Calculated properties

Compound & Symmetry & System & Method & Remark & Midgap formation energy [eV] \\
\hline
Cs3ZnH5 & #140 & Gd atom occupying a Zn lattice site, chemical potential limit: equilibrium with host decomposition phases & r²SCAN with HSE06 band edges & - & 2.29 \\
K6Na3GaSb4 & #194 & Ba atom occupying a K lattice site, growth conditions giving the lowest defect formation energy & r²SCAN+rVV10 with HSE06 band edges & further charges may be stable & 0.42 \\
CuScS2 & #156 & native Cu interstitial, growth conditions giving the lowest defect formation energy & r²SCAN with HSE06 band edges & - & 0.57 \\
BaCu2GeSe4 & #152 & La atom occupying a Ba lattice site, growth conditions giving the lowest defect formation energy & r²SCAN+rVV10 with HSE06 band edges & - & 0.59 \\
ZB GaAs & - & P atom occupying an As lattice site, growth conditions giving the lowest defect formation energy & r²SCAN with HSE06 band edges & - & 0.05 \\
SrBe3O4 & #190 & La atom occupying a Sr lattice site, growth conditions giving the lowest defect formation energy & r²SCAN with HSE06 band edges & further charges may be stable & -0.98 \\
ordered In0.125Ga0.875N & #8 & antisite Ga on the In sublattice, chemical potential limit: equilibrium with host decomposition phases & r²SCAN with HSE06 band edges & Its formation energy is below zero at every Fermi level, so either the crystal takes up this defect in bulk, or a competing phase that would limit it isn't listed & -0.55 \\
BiZn2VO6 & P-1 & O vacancy, site 2i at 0.44 0.62 0.19, in the growth that favours it most & r²SCAN with HSE06 band edges & - & 0.36 \\
Mg3BiN & #221 & native N interstitial, growth conditions giving the lowest defect formation energy & r²SCAN with HSE06 band edges & - & 2.57 \\